Computed values

Task: estimate the r²SCAN shifted to the HSE06 gap result for Er₃PrS₆ in P2₁/m, monoclinic (remark: 4f levels left out).
Answer: theoretical absorption onset relative to the band gap 0.68 eV, direct absorption edge (α = 10 μm⁻¹) 3.86 eV, coefficient of direct absorption for 589 nm light 0.052 per μm and ideal solar cell efficiency for a 0.5 μm thick absorber with direct absorption only 10.2 %